{"compound": "monoclinic ordered Si2.5Ge1.5C", "space_group": "Cm", "system": "at 3 GPa", "method": "r2SCAN meta-GGA", "mean atomic volume [A^3/atom]": 16.1}
{"compound": "MnBe", "space_group": "P4/mmm", "system": "no spin", "method": "r2SCAN meta-GGA", "mean atomic volume [A^3/atom]": 9.3}